Q: What does r2SCAN give for orthorhombic Pd5GaAl2 (Pbam, no. 55)?
A: The volume of the conventional unit cell (16 atoms) is 229.9 Å³.